Sc2Ru2Al [Immm] / r2SCAN meta-GGA / position of the reflectivity dip 410 nm / reflectivity at the dip 50 %
half-Heusler NiTbSb [F4̄3m], hole transport / HSE06 hybrid DFT / maximum PF/τ at 300 K 8.9 ×10¹⁰ W/(m K² s) / maximum PF/τ at 600 K 23 ×10¹⁰ W/(m K² s) / maximum PF/τ at 900 K 41 ×10¹⁰ W/(m K² s)
InAl3Ga3P4Sb3 [Cm], +1.5% biaxial strain in the (001) plane / SevenNet-0+D3(BJ) (machine-learned potential) / strain energy per atom 2.804 meV per atom / average in-plane stress (σ_xx + σ_yy)/2 (tensile > 0) 1.241 GPa
Ru5Al4Ge [P4/mmm] / r2SCAN meta-GGA / L* 59 / CIELAB yellow-blue coordinate b* -15 / chroma C* 15
a-Ge₄₂Se₂₃S₃₅ (at.%) / r²SCAN+rVV10 (remark: a learned potential made the glass) / mass density 3.833 g/cm3 / modulus of elasticity 25.183 GPa / mean coordination number (MCN) 2.817 / mean nearest-neighbour bond distance 2.346 angstrom / ΔE_form -0.206 eV/atom
C₉H₁₄Br₄ [P1̄] / r²SCAN+SOC / valence-band spin splitting 0.00 meV / linear-in-k valence-band spin-splitting parameter 0.00 eV Å / conduction band spin-splitting energy 0.00 meV / spin-splitting parameter α of the conduction band 0.00 eV Å
Al₄Hg(001) surface [Pmmn] / r2SCAN meta-GGA / surface energy per unit area 0.25 J/m^2
AlFe₇ [Im3̄m], double counting: fixed, kelvin: 600 / r²SCAN+DMFT at 600 K with a fixed double counting / magnetic-ion PDOS normalized to the total DOS at the poorer DMFT gap edge (0 when the gap is absent or determined by a wide band) 0.00 %
Zn₈NbZr₂Hf [Cm], neutral zirconium vacancy (next to 1 Hf, 12 Zn and 3 Zr), 36-atom simulation cell / r2SCAN meta-GGA / mean outward NN displacement Δr around the defect -0.015 angstrom / maximum host-atom displacement Δr_max 0.238 angstrom
Sn₄Au₃RhLa₂ [P4̄m2] / r2SCAN meta-GGA / La 5d PDOS at E_F (states/eV/La atom) 0.79 / La 4f PDOS at E_F (states/eV/La atom) 0.11 / Rh 4d PDOS at E_F (states/eV/Rh atom) 0.88 / Au 5d PDOS at E_F (states/eV/Au atom) 0.10 / Sn 5s PDOS at E_F (states/eV/Sn atom) 0.066 / Sn 5p PDOS at E_F (states/eV/Sn atom) 0.36
ThCr2Si2-type Co₂PrP₂ / r2SCAN meta-GGA / absorptive part of the interband relative permittivity at 3 eV 9.8 / absorptive part of the interband relative permittivity at 5 eV 11
PtMgCuO₄ [Imma] / r²SCAN+U / main component V_zz of the EFG tensor at Cu -23.2 ×10²¹ V/m² / EFG asymmetry parameter η at the Cu site 0.10 / unsigned quadrupole coupling constant (QCC) of Cu 124 MHz / highest pure quadrupole resonance frequency of copper 61.9 MHz / main component V_zz of the EFG tensor at Mg 0.86 ×10²¹ V/m² / EFG asymmetry parameter η at the Mg site 0.17
C₆H₄CsNO₃ [P2₁/c], sulfur atom occupying an oxygen lattice site, defect on 4e at 0.3, 0.07, 0.97, at the chemical potentials of the phases the host would decompose to / r²SCAN+rVV10 with HSE06 band edges / E_form at the VBM (q = 0) 0.83 eV / E_form at the VBM (q = -1) 4.67 eV
MgTeO₄ [Cmmm], T = 300 K / r2SCAN meta-GGA / lattice thermal conductivity 30 W m⁻¹ K⁻¹ / lattice thermal conductivity without isotope scattering 31 W m⁻¹ K⁻¹ / lattice thermal conductivity at a grain size of 100 nm 16 W m⁻¹ K⁻¹ / thermal diffusivity of the lattice 11 mm²/s / constant-volume heat capacity 2.66 MJ/(m³ K) / heat-capacity-weighted anharmonic linewidth-to-frequency ratio in percent 1.0
Ni₃SbP₄O₁₆ [Pm] / r²SCAN+U / incompressibility 66 GPa
BaLaGa3O7 [Cmm2] / HSE06 hybrid DFT / calculated smallest direct band-gap energy E_g,dir 5.12 eV
ScRhCuAl [F-43m], (110) surface, 8.7 Å film / HSE06 hybrid DFT (remark: doubtful: it includes the strain energy of another functional's geometry) / surface energy per unit area 1.42 J/m^2
Tl₃Th [Pm3̄m] / r2SCAN meta-GGA / DOS at E_F with SOC 0.71 per eV per atom
Ba3Zn5Sc2O11 [F-43m] / r2SCAN meta-GGA / energy above hull (E_hull) 0.0 meV per atom / cohesive energy E_c 5.05 eV/atom / ρ 5.72 g/cm3
CePdGa6 [P4/mmm], (102) surface, ending in Ga over Ga and Ga / r2SCAN meta-GGA / WF 4.37 eV
NbTi₂Si₂ [P4/mbm] / r2SCAN meta-GGA / mean density of states in a window of roughly ±0.2 eV centred on E_F 0.442 states/eV per atom
BiAu₁₀Ba [Pmmm] / r2SCAN meta-GGA / unsigned quadrupole coupling constant (QCC) of Bi 264 MHz / highest pure quadrupole resonance frequency of bismuth 43.9 MHz
CdPd7BrF15 [P1] / r²SCAN0 / calculated band gap 3.93 eV
Ti₂W₂Ge₃Si₅ [P4mm] / DFT (PBEsol) / stiffness matrix element C33 352.7 GPa / stiffness matrix element C44 181.2 GPa / ν_H 0.190 / longitudinal wave velocity of the polycrystalline aggregate 6.658 km s⁻¹ / v_t (polycrystal) 4.120 km s⁻¹ / Debye characteristic temperature from elastic data 558.9 K
Sn₃MgCu₂S₈ [R3̄m], 119Sn Mössbauer spectroscopy / r2SCAN meta-GGA / Sn Mössbauer isomer shift with respect to CaSnO₃ or SnO₂ 1.28 mm/s / QS(Sn) -0.43 mm/s / main component V_zz of the EFG tensor at Sn 5.20 ×10²¹ V/m² / EFG asymmetry parameter η at the Sn site 0.06
Sr4Au2Bi5 [P2/m] / r²SCAN+rVV10 / plasma frequency ω_p 4.37 eV / Fermi-surface rms average of v_F 7.53 ×10⁵ m/s / ρ_0 × λ 21.1 ×10⁻¹⁶ Ω m² / lowest plasma frequency ω_p 2.65 eV / maximum plasma energy ħω_p 6.42 eV / product of bulk resistivity and mean free path (ρ_0λ) along the optimal axis 10.9 ×10⁻¹⁶ Ω m²
CrFe3S4 [P-43m] / optB88-vdW / net spin moment 0.19 Bohr magnetons per atom
ZnCdGe₂P₄ [I4̄] / r2SCAN meta-GGA (remark: signs depend on the cell's orientation) / SHG coefficient d14 111 pm/V / SHG coefficient d31 3.44 pm/V
Mo₃Bi₁₀O₂₄ [C2] / r2SCAN meta-GGA / mean Bader atomic volume of bismuth 19.4 Å3 / mean Bader atomic volume of molybdenum 10.4 Å3 / mean Bader atomic volume of oxygen 14.9 Å3
Ca₅N₂S₂ [C2/m] / r2SCAN meta-GGA / nearest-neighbour bond length d(Ca–N) 2.34 angstrom / nearest-neighbour bond length d(Ca–S) 2.78 angstrom
Al₃NiCuIrZr₃ [P6̄] / PET-OMat-S (machine-learned potential) / lowest q = 0 optical phonon frequency ν_opt (minus sign if imaginary) 119.2 cm^-1
chalcopyrite AlCuS₂, pressure: 4 GPa / DFT (PBEsol) / change in cell volume -3.949 %